We ran r2SCAN+rVV10 with HSE06 band edges on Pb₂ZrTiO₆(100) (I4mm) [perovskite (110)] on a SnO₂(100) (P4₂/mnm) substrate and found that its valence offset (film less substrate) is 0.925 eV.
We ran r2SCAN+rVV10 with HSE06 band edges on Ar(111) (Fm3̄m) on a HfO₂(101) (P4₂/nmc) substrate and found that its valence offset (film less substrate) is -2.93 eV and its conduction offset (film less substrate) is 1.18 eV.
When SrTiO₃(100) (Pm3̄m) on a GaAs(100) (F4̄3m) substrate, fit 2 is calculated with r2SCAN+rVV10 (remark: this method missed its lab check), the valence offset (film less substrate) is -2.08 eV and the conduction offset (film less substrate) is -0.75 eV. Measurements on the interface of GaAs with SrTiO3 find a valence band offset of 2.5 eV (GaAs's edge is the higher, film, (001) face, 298 K, epitaxial SrTiO3 on p-GaAs(001) with Ti prelayer, XPS) and a conduction band offset of 0.6 eV (in size, MBE film, XPS).
When Fd-3m Ge(111) on I-42d CaGeN2(110), fit 2 is calculated with r2SCAN+rVV10 with HSE06 band edges, the valence offset (film less substrate) is 2.10 eV and the conduction offset (film less substrate) is -1.24 eV.
When CaCd₂Sb₂(0001) (P3̄m1) on a SnO₂(100) (P4₂/mnm) substrate is calculated with r2SCAN+rVV10 with HSE06 band edges, the valence offset (film less substrate) is 3.79 eV and the conduction offset (film less substrate) is 1.52 eV.
We ran r2SCAN+rVV10 with HSE06 band edges on RbLuO₂(0001) (R3̄m) on a Si(111) (Fd3̄m) substrate and found that its valence offset (film less substrate) is -0.249 eV and its conduction offset (film less substrate) is 3.80 eV.
We ran r2SCAN+rVV10 on SiC(111)A (F4̄3m) on a BP(111)B (F4̄3m) substrate, fit 4 (remark: not checked against measurements) and found that its valence offset (film less substrate) is -1.11 eV and its conduction offset (film less substrate) is -0.80 eV.
When GaPO₄(0001) (P3₁21) on a Sr₃P₂O₈(0001) (R3̄m) substrate is calculated with r2SCAN+rVV10 with HSE06 band edges, the valence offset (film less substrate) is -0.355 eV and the conduction offset (film less substrate) is -1.18 eV.